Computed values

When NiV3O8 (P1) is calculated with r²SCAN+U, the magnetic moment is 3.0 μB per formula unit.
When MnPtAgGe (F-43m) is calculated with PW91 (remark: another spin order may be lower), the magnetic moment is 4.10 μB per formula unit.
We ran r²SCAN on NaLiThN2 (P-3m1) and found that its magnetic moment is 0.00 μB per formula unit.
We ran HSE06 on LiNbO2 (No. 194) and found that its magnetic moment is 0.00 μB per formula unit.
We ran GGA-PBE on L12 Ni3Pt (No. 221) and found that its magnetic moment is 2.36 μB per formula unit.
We ran r²SCAN on CoNi3Pt2 (No. 13) and found that its magnetic moment is 5.1 μB per formula unit.
We ran HSE06 on InNiF6 (No. 148) and found that its magnetic moment is 1.00 μB per formula unit.
When Rb2GeH2 (No. 2) is calculated with r²SCAN (remark: the magnetic order is undecided), the magnetic moment is 0.22 μB per formula unit.
We ran GGA-PBEsol on L10 FePt (No. 123) and found that its magnetic moment is 3.20 μB per formula unit.
When Sn(SO4)2 (No. 14) is calculated with r²SCAN, the magnetic moment is 0.00 μB per formula unit.
We ran r²SCAN on YPS (No. 62) and found that its magnetic moment is 0.00 μB per formula unit.
When B2 TiCo (No. 221) is calculated with r²SCAN, the magnetic moment is 0.89 μB per formula unit.